Calculated properties

crystal	space group	case	functional	result
cubic Fe4PdPt	F-43m, #216	+2% strain applied along the [001] axis	PBEsol+DMFT	largest lasting magnetic moment of any d shell in the paramagnetic regime 2.026 μB; instantaneous d-shell moment (maximum over sites) 2.471 μB
scheelite-type GeO4Zr	-	-	the Bethe-Salpeter equation for an X-ray absorption spectrum (on r²SCAN's bands)	Bethe–Salpeter O 1s photoabsorption cross section at the lowest-energy peak 1.49 Mb
orthorhombic Ac2AgS4Tl	Cmcm, #63	-	r²SCAN+rVV10	Tl 6s orbital occupancy per atom 1.9; centroid of the occupied Tl 6s PDOS (E_VBM = 0) -4.19 eV; Tl 6p orbital occupancy per atom 0.8; Ag 4d orbital occupancy per atom 9.8; centroid of the occupied Ag 4d PDOS (E_VBM = 0) -3.48 eV; Ac 6d orbital occupancy per atom 1.8
tetragonal CdGe7P2	I-4m2, #119	-	r²SCAN+rVV10	bulk modulus B 73 GPa